Computed values

ZrTaSi (space group I4/mmm)
functional: optB88-vdW
unit-cell volume: 219.1 Å³
number of atoms in the cell: 12

NaOsF6 (space group R-3m)
functional: r2SCAN+D3(BJ)
conventional cell volume (hexagonal axes, Z = 3): 317.9 Å³
volume per atom: 13.24 Å³

CaMn4Al8 (space group I4/mmm)
functional: DFT-r2SCAN
unit cell volume (26 atoms): 415.0 Å³

Cu4TiTe4 (space group P-43m)
functional: r2SCAN+rVV10
cell volume V: 210.7 Å³
number of atoms in the cell: 9
volume per atom: 23.41 Å³

CuTeF6 (space group P-1)
functional: DFT-r2SCAN
unit cell volume (8 atoms): 115.4 Å³
volume per atom: 14.43 Å³

Pd3B2 (space group R-3c)
functional: DFT-PBEsol
unit cell volume (hexagonal axes, 30 atoms): 349.7 Å³

Co2Al5 (space group P63/mmc)
functional: DFT (LDA)
volume of the unit cell: 366.8 Å³
number of atoms in the cell: 28
volume per atom: 13.10 Å³

CsAu2Sb (space group I4_1/amd)
functional: DFT-HSE06
unit cell volume (Z = 4): 664.2 Å³
volume per atom: 41.51 Å³

Ba3TaTi2O9 (space group P-3m1)
functional: DFT-r2SCAN
unit cell volume: 197.5 Å³
number of formula units Z: 1

rock-salt manganese monoxide
functional: LAK
remark: not the ground state
volume of the unit cell: 90.22 Å³
number of formula units Z: 4
volume per atom: 11.28 Å³

Ta3MoN2 (space group P3m1)
functional: AM05
unit-cell volume (Z = 1): 77.35 Å³
volume per atom: 12.89 Å³

TiNb2C2 (space group C2/c)
functional: DFT-PBEsol
cell volume V (Z = 4): 251.8 Å³
volume per atom: 12.59 Å³

HgGe2SnS4 (space group Cmmm)
functional: DFT-r2SCAN
unit-cell volume (16 atoms): 340.5 Å³

NiGeSTe (space group R3m)
functional: PET-OMat-S (machine-learned potential)
unit cell volume (hexagonal axes): 227.8 Å³
number of atoms in the cell: 12

Ba3Si6N2O12 (space group P-3)
functional: PET-MAD-S 1.6 (machine-learned potential)
cell volume V: 317.0 Å³
number of atoms in the cell: 23

RuGa2 (space group P4/mmm)
functional: r2SCAN+D3(BJ)
volume of the conventional unit cell: 49.50 Å³
number of atoms in the cell: 3
volume per atom: 16.50 Å³